DFT results

Compound	Space group	Method	Result	expt.
BaZn3ScGaO7	#186	DFT-r2SCAN	high-frequency relative permittivity 3.93; refractive index 1.98; birefringence δ 0.005; sub-bandgap reflectance 0.109; electronic contribution to the polarizability 19.8 Å³ per formula unit; highest longitudinal-optic (LO) polar mode frequency 686 1/cm	-
RhSF	#156	DFT-HSE06	high-frequency relative permittivity 7.24; refractive index 2.69; birefringence δ 1.097; sub-bandgap reflectance 0.210; electronic contribution to the polarizability 7.22 Å³ per formula unit	-
CdBr2	R-3m	r2SCAN and r2SCAN+rVV10	high-frequency relative permittivity 3.85; ε_ionic 3.62; refractive index 1.96; birefringence δ 0.156; sub-bandgap reflectance 0.106; electronic contribution to the polarizability 10.0 Å³ per formula unit	-
pseudowollastonite-type BaGeO3	C2/c	r2SCANh	high-frequency relative permittivity 2.82; minimum optical phonon frequency at q = 0 65 1/cm; top of the phonon spectrum at Γ with the LO–TO correction applied 884 1/cm	-
smirnite (Bi2O2(TeO3))	-	DFT-HSE06	high-frequency relative permittivity 4.84; refractive index 2.20; birefringence δ 0.063; sub-bandgap reflectance 0.141; electronic contribution to the polarizability 17.5 Å³ per formula unit	refractive index = 2.35 (smirnite, at 589 nm, least principal value)
CsMgPuTe3	#63	r2SCAN+rVV10 shifted to the HSE06 gap	high-frequency relative permittivity 5.31	-
SbB3O6	#5	r2SCANh	high-frequency relative permittivity 3.16; minimum optical phonon frequency at q = 0 134 1/cm; top of the phonon spectrum at Γ with the LO–TO correction applied 1550 1/cm	-
perovskite RbVF3	-	r2SCAN+U and HSE06	high-frequency relative permittivity 2.35; ε_ionic 3.19; refractive index 1.53; birefringence δ 0.000; sub-bandgap reflectance 0.044; electronic contribution to the polarizability 5.43 Å³ per formula unit	-
BaMgO2	Cmcm	DFT-r2SCAN	high-frequency relative permittivity 3.60; ε_ionic 12.4; refractive index 1.90; birefringence δ 0.020; sub-bandgap reflectance 0.096; electronic contribution to the polarizability 6.97 Å³ per formula unit	-
FeC6N6H4	#14	DFT-HSE06	high-frequency relative permittivity 2.65; refractive index 1.63; birefringence δ 0.055; sub-bandgap reflectance 0.057; electronic contribution to the polarizability 18.7 Å³ per formula unit	-
CuGaTeSe	#9	r2SCAN and r2SCAN+rVV10	high-frequency relative permittivity 10.6; ε_ionic 2.14; refractive index 3.26; birefringence δ 0.083; sub-bandgap reflectance 0.282; electronic contribution to the polarizability 17.6 Å³ per formula unit	-
double perovskite Ba2YSbO6	-	DFT-HSE06	high-frequency relative permittivity 3.80; minimum optical phonon frequency at q = 0 -25 1/cm; top of the phonon spectrum at Γ with the LO–TO correction applied 773 1/cm	-